- NpHICl in R3m: HSE06 hybrid DFT theoretical monolayer energy gap 3.51 eV
- PtGeS4 in C2/m: HSE06 hybrid DFT theoretical monolayer energy gap 2.07 eV